First-principles data

Formula	Symmetry	System	Theory	Remark	Result
Y2Zn2Al3	Cmcm	-	DFT (r2SCAN)	-	NN Al–Al separation 2.51 angstrom; minimum Zn–Al interatomic distance 2.52 angstrom; minimum Y–Al interatomic distance 3.10 angstrom
rhombohedral barium hexafluoroiridate(IV)	R3̄, no. 148	(112̄0) surface, terminated by F over F, F and BaIr, from the bulk band edges	DFT (r2SCAN)	-	E_vac − E_VBM 6.99 eV
BaTiO3/SrZrO3 on Y0.5Bi0.5Al0.25Lu0.75O3(001)	-	-	a dielectric-dependent hybrid + spin-orbit coupling	-	valence band offset of BaTiO₃ with respect to SrZrO₃ 0.895 eV; calculated energy gap of BaTiO₃ 3.148 eV; calculated energy gap of SrZrO₃ 5.880 eV
orthorhombic BaCaMgAsP	Cmc2₁, no. 36	-	r²SCAN+rVV10	-	arsenic electric field gradient (Vzz) 4.78 ×10²¹ V/m²; electric field gradient asymmetry η at the arsenic nucleus 0.69; magnitude of CQ(As) 36.0 MHz; frequency of the uppermost As NQR line 19.4 MHz; phosphorus electric field gradient (Vzz) -1.97 ×10²¹ V/m²; electric field gradient asymmetry η at the phosphorus nucleus 0.45
monoclinic LaPdGe₃	P2/m, no. 10	-	DFT (r2SCAN)	-	lightness (L*) 77; a* value 0.00; CIELAB b* 2; CIELAB chroma 2
tetragonal LuFeNS	P4/mmm, no. 123	-	rSCAN	not the ground state	magnetization M 0.98 μ_B/atom
trigonal YAgS₂	P3m1, no. 156	electron carriers	HSE06 + spin-orbit coupling	-	absolute Seebeck coefficient S(T = 300 K) at doping level N = 1e+18 cm⁻³ -624 μV/K; absolute Seebeck coefficient S(T = 300 K) at doping level N = 1e+19 cm⁻³ -427 μV/K; absolute Seebeck coefficient S(T = 300 K) at doping level N = 1e+20 cm⁻³ -235 μV/K; absolute Seebeck coefficient S(T = 300 K) at doping level N = 1e+21 cm⁻³ -87 μV/K
TiS2	P63mc	sheet, 3 layers	optPBE-vdW	-	cleavage energy Ecl 0.36 J m⁻²